DFT results

Crystal, Symmetry, Functional, Remark, Result
AsAlNSb, P3m1, PET-OMAD-S (machine-learned potential), -, volume of the conventional unit cell (4 atoms) 81.84 Å³; volume per atom 20.46 Å³
NaBeSb, P6_3/mmc, PBEsol, -, cell volume 135.8 Å³; number of formula units Z 2; volume per atom 22.63 Å³
CdMnZnS3, Imm2, PBEsol, not the ground state, unit cell volume (Z = 2) 259.0 Å³; volume per atom 21.59 Å³
Ga2GeSi2Te3, R3m, optB86b-vdW, -, "unit cell volume (hexagonal axes, Z = 6) 1306 Å³; volume per atom 27.21 Å³"
TiCu, P-6m2, MACE-MPA-0 (machine-learned potential), -, unit cell volume 29.08 Å³; number of formula units Z 1
Al7CrO12, R-3, r2SCAN, -, "volume of the conventional unit cell (hexagonal axes, Z = 6) 1039 Å³"
Cd7S4Se3, R3m, LDA, -, "unit cell volume (hexagonal axes, 42 atoms) 1080 Å³"
C18H16CuNa2O16, P-1, r2SCAN+rVV10, -, volume of the conventional unit cell (53 atoms) 490.2 Å³; volume per atom 9.250 Å³